PBEsol gives Na2CoO2 [R-3m] an elastic constant C11 of 68.49 GPa, an elastic constant C12 of 76.84 GPa, an elastic constant C13 of 5.27 GPa, an elastic constant C33 of 48.28 GPa, an elastic constant C44 of 1.08 GPa and a largest spin moment on one atom of 2.751 μB. LDA predicts that IrSi [Pm-3m] (remark: doubtful: the cell is unstable against strain in DFT) has an elastic constant C11 of 129.1 GPa, an elastic constant C12 of 348.7 GPa and an elastic constant C44 of 103.7 GPa.